DFT results

formula, symmetry, theory, result
C3TaZr2, P-6m2, SevenNet-l3i5 (machine-learned potential), unit cell volume 178.1 Å³; number of formula units Z 2
IrMo12Ni2Rh, Fm-3, PBE, unit cell volume (64 atoms) 962.3 Å³
Li4S4Zr, I-42m, PBEsol, unit cell volume (18 atoms) 385.8 Å³
Pb3STeSe, C2/m, PBEsol, unit cell volume (24 atoms) 697.1 Å³; volume per atom 29.05 Å³
LaTiF7, P21, r2SCAN, unit cell volume (Z = 2) 283.5 Å³
Zr3Si4C3Ge4, R3m, r2SCAN+rVV10, "unit cell volume (hexagonal axes, Z = 3) 716.4 Å³"
Nb3Se4, P6_3/m, r2SCAN, unit cell volume 308.4 Å³; number of atoms in the cell 14; volume per atom 22.03 Å³
ordered Hf0.5Ti0.5SSe, P-3m1, r2SCAN+D3(BJ), unit cell volume 132.2 Å³; number of atoms in the cell 6; volume per atom 22.04 Å³
Au6Cs8Pt, Fm-3m, r2SCAN, unit cell volume 3094 Å³; number of atoms in the cell 60
Al2As2GaP, I-4m2, LDA, unit cell volume (12 atoms) 258.8 Å³
Lu2MoO6, C2/c, r2SCAN, unit cell volume 877.0 Å³; number of atoms in the cell 72
C4Ho4Ni13, Cmmm, r2SCAN, unit cell volume (Z = 2) 525.8 Å³; volume per atom 12.52 Å³